Computed values

[PET-MAD-S 1.6 (machine-learned potential)] MgPd3 (Pmmn): formation energy = -0.46 eV/atom
[r2SCAN+rVV10] Li4Ra3As4 (Immm): electron effective mass = 0.42 m_e